{"formula": "α-ThSi2-type LaSi2", "sg": "I41/amd", "xc": "DFT-r2SCAN", "bulk modulus B0 [GPa]": 82}
{"formula": "BaCuS₂", "sg": "#129", "xc": "DFT-r2SCAN", "elastic constant C11 [GPa]": 91.2, "elastic constant C12 [GPa]": 70.2, "elastic constant C13 [GPa]": 28.6, "elastic constant C33 [GPa]": 101, "elastic constant C44 [GPa]": 19.6, "elastic constant C66 [GPa]": 39.7}
{"formula": "SrHfV₂O₈", "sg": "#12", "case": "+0.75% uniaxial strain along [001]", "xc": "r2SCAN0", "calculated energy gap [eV]": 5.63}
{"formula": "Fm-3m HfB12(111) on Pm-3m LaB6(111)", "xc": "r2SCAN+rVV10", "interface separation energy [J/m2]": 3.55, "shortest interatomic distance across the interface [Å]": 1.70, "ΔΦ (HfB₁₂ relative to LaB₆) [eV]": 1.89}
{"formula": "Sn₂Te₃", "sg": "#12", "xc": "r2SCAN+rVV10", "ρ [g/cm^3]": 5.17, "atomization energy per atom [eV atom⁻¹]": 2.99}
{"formula": "Ba₃Mg₇In₂", "sg": "#10", "xc": "DFT-r2SCAN", "average Bader volume of Ba [Å³]": 33.9, "average Bader volume of Mg [Å³]": 25.8, "average Bader volume of In [Å³]": 56.9}
{"formula": "Ba2Pt4CuSn3", "sg": "P-4m2", "xc": "DFT-r2SCAN", "mean Bader charge on barium atoms [e]": 1.32, "mean Bader charge on platinum atoms [e]": -1.11, "mean Bader charge on copper atoms [e]": 0.13, "mean Bader charge on tin atoms [e]": 0.55}
{"formula": "SrMg₃PbN₄", "sg": "#8", "xc": "LAK", "calculated energy gap [eV]": 0.89}
{"formula": "LaRhGa₄Ge₂", "sg": "#123", "xc": "DFT-r2SCAN", "average Bader volume of La [Å³]": 22.9, "average Bader volume of Rh [Å³]": 20.4, "average Bader volume of Ga [Å³]": 16.2, "average Bader volume of Ge [Å³]": 21.9}
{"formula": "BaPd₄Ga₈", "sg": "#139", "xc": "DFT-r2SCAN", "ε″ (interband, 0.5 eV)": 76, "ε″ (interband, 0.75 eV)": 57, "ε″ (interband, 1 eV)": 46, "ε″ (interband, 1.25 eV)": 33, "ε″ (interband, 1.5 eV)": 29, "ε″ (interband, 2 eV)": 26}
{"formula": "Mg2Pt3O8", "sg": "C2/m", "case": "C on O's site, site 4i at 0.1 0 0.36", "xc": "r2SCAN with HSE06 band edges", "remark": "further charges may be stable", "ε(-/0) − Ev [eV]": 2.03, "Ec − ε(-/0) [eV]": 1.01}
{"formula": "Pd3Si4", "sg": "C2/m", "xc": "DFT-PBEsol", "atomic volume [Å³/atom]": 15.5}
{"formula": "Ba(N3)2", "sg": "P21/m", "xc": "revPBE+D3", "static relative permittivity": 8.0, "measured": "static permittivity 7.7"}
{"formula": "C₁₃H₁₀N₂O₈", "sg": "#2", "xc": "r2SCAN+rVV10", "mean Bader charge on carbon atoms [e]": 0.67, "mean Bader charge on hydrogen atoms [e]": 0.39, "mean Bader charge on oxygen atoms [e]": -1.24, "mean Bader charge on nitrogen atoms [e]": -1.35}
{"formula": "TiNb3CN3", "sg": "Pm-3m", "xc": "DFT-PBEsol", "remark": "doubtful", "density of states N(E) averaged over approximately EF ± 0.2 eV [states/eV per atom]": 0.478}
{"formula": "TiMo4Al3", "sg": "I4/mmm", "case": "on the lattice of TiCu4Al3", "xc": "DFT (LDA)", "density of states N(E) averaged over approximately EF ± 0.2 eV [states/eV per atom]": 1.047}